- In3AlSb2As2 (Pmm2, no. 25): r²SCAN+SOC enthalpy of mixing ΔH_mix from the Pmm2 end members In3AlAs4 and In3AlSb4 25.87 meV/atom